Simulation summary

BEEF-vdW run on SnCo2Na2Se5 in #5 finished: cell volume V (Z = 2) = 552.4 Å³
DFT (PBEsol) run on NiRuTi2Sb2 in #122 finished: cell volume V = 426.8 Å³, number of formula units Z = 4
r2SCAN+U run on KCrZr2O6 in P2/m finished: unit cell volume (Z = 2) = 314.4 Å³, volume per atom = 15.72 Å³
HISS run on HfPtS2 in R-3m finished: unit cell volume (hexagonal axes) = 247.5 Å³, number of formula units Z = 3
r2SCAN+rVV10 run on BaSiF6 in #166 finished: unit cell volume (hexagonal axes) = 307.2 Å³, number of formula units Z = 3, volume per atom = 12.80 Å³
DFT (PBEsol) run on InZr2N in #166 finished: cell volume V (hexagonal axes, 12 atoms) = 204.7 Å³
RPBE run on cubic HfSrO3 finished: volume of the unit cell (Z = 1) = 72.44 Å³, volume per atom = 14.49 Å³
r2SCAN+rVV10 run on Sn3Zn8PbO16 in #3 finished: unit-cell volume = 325.6 Å³, number of atoms in the cell = 28
hybrid DFT (HSE06) run on Sn4Cu4PdNi7 in #47 finished: cell volume (16 atoms) = 214.0 Å³, volume per atom = 13.37 Å³
MACE-MPA-0 (machine-learned potential) run on SnCdCl6 in #149 finished: unit cell volume (Z = 1) = 209.3 Å³
r2SCAN+rVV10 run on Cu4Ni in #87 finished: cell volume V = 110.5 Å³, number of formula units Z = 2
DFT (r2SCAN) run on K2IBr3 in #12 finished: volume of the conventional unit cell = 489.0 Å³, number of formula units Z = 2
SOGGA run on VNbCo2 in #123 finished: unit cell volume = 49.37 Å³, number of atoms in the cell = 4, volume per atom = 12.34 Å³
DFT (PBE) run on Cu4OS in P-43m finished: conventional cell volume (Z = 1) = 98.05 Å³
DFT (LDA) run on CuTi in #166 finished: cell volume V (hexagonal axes) = 79.44 Å³, number of formula units Z = 3, volume per atom = 13.24 Å³
DFT (r2SCAN) run on ZnHg4SeTe4 in #82 finished: unit cell volume = 656.2 Å³, number of formula units Z = 2
DFT (PBEsol) run on Sn3Pd11Ni2 in #123 finished: unit cell volume (Z = 1) = 238.7 Å³
r2SCAN+rVV10 run on Rb3Bi3SnS8 in R-3m finished: unit cell volume (hexagonal axes) = 1322 Å³, number of atoms in the cell = 45, volume per atom = 29.37 Å³
DFT (PBEsol) run on CsSbO3 in #221 finished: unit cell volume = 70.75 Å³, number of formula units Z = 1
DFT (PBE) run on NbRbN2 in #166 finished: cell volume V (hexagonal axes, 12 atoms) = 177.5 Å³, volume per atom = 14.79 Å³
MACE-MPA-0 (machine-learned potential) run on PdNi5 in C2/m finished: unit-cell volume = 141.1 Å³, number of atoms in the cell = 12
hybrid DFT (HSE06) run on Ti2Sc2O7 in #12 finished: conventional cell volume = 286.7 Å³, number of atoms in the cell = 22, volume per atom = 13.03 Å³
MACE-MPA-0 (machine-learned potential) run on B6O in R-3m finished: unit cell volume (hexagonal axes) = 304.1 Å³, number of atoms in the cell = 42
SevenNet-l3i5 (machine-learned potential) run on FeCo4Pt6Cu in Pmm2 finished: unit cell volume (Z = 1) = 161.8 Å³
PBE+D3(BJ) run on ScB7N8 in P-6m2 finished: volume of the unit cell (Z = 1) = 158.2 Å³, volume per atom = 9.886 Å³
r2SCAN+rVV10 run on NaVO3·H2O in P1 finished: unit cell volume = 80.32 Å³, number of atoms in the cell = 8
CHGNet 0.3.0 (machine-learned potential) run on BaLaNiAsO6 in Cm finished: cell volume V (Z = 2) = 251.0 Å³
r2SCANh run on NbRb2SCl5 in #8 finished: volume of the conventional unit cell (18 atoms) = 507.1 Å³, volume per atom = 28.17 Å³
MACE-MPA-0 (machine-learned potential) run on Co2IrTi in #123 finished: cell volume V = 50.92 Å³, number of formula units Z = 1, volume per atom = 12.73 Å³
hybrid DFT (HSE06) run on Hf2N in #136 finished: cell volume (6 atoms) = 92.31 Å³, volume per atom = 15.38 Å³
rigid-ion Morse (force field) run on anatase-type ZrO2 finished: cell volume V (Z = 4) = 171.0 Å³
DFT (PBEsol) run on LiCu2AgO4 in Pmm2 finished: unit cell volume (Z = 1) = 89.26 Å³, volume per atom = 11.16 Å³